MgIr4 [I4/m]
functional: r²SCAN
enthalpy of formation: -0.15 eV per atom

Te2O5 [P21]
functional: r²SCAN
remark: signs depend on the cell's orientation
piezoelectric coefficient d34: 31.2 pC/N
piezoelectric coefficient d36: 2.9 pC/N

orthorhombic Mg1 Mn1 O4 Sn1 [Imma]
functional: r2SCAN+U
√⟨u_a²⟩ of Sn at 298 K: 0.067 Å
√⟨u_b²⟩ of Sn at 298 K: 0.054 Å
298 K rms displacement ⟨u_c²⟩^(1/2) of tin atoms: 0.061 Å
√⟨u_a²⟩ of O at 298 K: 0.078 Å
√⟨u_b²⟩ of O at 298 K: 0.073 Å
298 K rms displacement ⟨u_c²⟩^(1/2) of oxygen atoms: 0.074 Å

CeNi2Sn [Pmma]
functional: HSE06
calculated band gap E_g: 0.00 eV

tetragonal As1 K2 Mg2 P1 [P4mm]
functional: GGA-PBEsol
lowest zone-center optical phonon frequency (negative if imaginary): 98.45 cm⁻¹
mean high-frequency relative permittivity: 6.549
κ_l,avg (300 K): 3.591 W/m-K
phonon thermal conductivity κ_ph in the plane normal to c at room temperature: 4.592 W/m-K
κ_L,c(300 K): 1.588 W/m-K
orientation-averaged phonon thermal conductivity at room temperature for isotopically pure material: 3.639 W/m-K

monoclinic Cs2 Hg2 Np1 Se5 [P2/c]
functional: r2SCAN+rVV10
⟨V_Bader⟩(Cs): 38.6 Å^3
⟨V_Bader⟩(Hg): 26.0 Å^3
⟨V_Bader⟩(Np): 20.5 Å^3
⟨V_Bader⟩(Se): 35.7 Å^3

ZrNiCuIn [F-43m]
functional: PET-OMat-S (machine-learned potential)
lowest zone-center optical phonon frequency (negative if imaginary): 121.3 cm⁻¹

Mg3RhAg [Cmcm], neutral Rh vacancy, 30-atom cell, from the pure elements
functional: PET-OMat-S (machine-learned potential)
energy of formation: 1.23 eV

VWCoIr [Pmmm]
functional: r²SCAN
electronic density of states at the Fermi level N(E_F): 0.75 per eV per atom

trigonal Cu1 H1 Sn1 Th1 [P-3m1]
functional: HSE06
calculated band gap E_g: 0.00 eV

211 MAX phase Ti2AlC, fluorine replacing carbon, substituted fraction x = 1/8
functional: HSE06
N(E) within ~0.4 eV of E_F: 0.337 states/eV per atom

tetragonal Al5 W2 [P4/mbm]
functional: GGA-PBEsol
V/N: 16.1 A^3/atom

rhombohedral C2 Mo2 V1 [R-3m]
functional: r²SCAN
calculated band gap E_g: 0.00 eV

orthorhombic Al9 Ba2 Ir3 [Cmcm]
functional: r²SCAN
ρλ product along the least favorable axis: 146 ×10⁻¹⁶ Ω m²

monoclinic Ca3 Ni4 Sn2 [C2/m]
functional: r²SCAN
ω_p: 3.60 eV
RMS Fermi velocity: 4.14 ×10⁵ m/s
resistivity–mean free path product (ρλ): 17.7 ×10⁻¹⁶ Ω m²
ω_p,min: 1.80 eV
maximum plasma frequency: 5.07 eV
best-axis ρλ: 10.3 ×10⁻¹⁶ Ω m²

Cd2HgSeTe2 [C2]
functional: PET-OMAD-S (machine-learned potential)
Hill-averaged shear modulus G_H: 15.62 GPa
isotropic Young's modulus in the Voigt–Reuss–Hill (VRH) scheme: 41.05 GPa
Poisson's ratio ν_H in the Hill approximation: 0.314
longitudinal acoustic velocity (polycrystalline average): 2.782 km s⁻¹
speed of sound (shear waves, polycrystal): 1.448 km s⁻¹
θ_D^el: 158.5 K